{"formula": "NiP₂Sr", "sg": "Cmcm, #63", "xc": "r²SCAN", "E_hull [meV atom⁻¹]": 55, "cohesive energy per atom [eV atom⁻¹]": 4.16, "D(EF) [per eV per atom]": 0.33, "bare electronic specific heat coefficient γ [mJ/(mol K²)]": 3.16, "density ρ [g/cm3]": 4.93}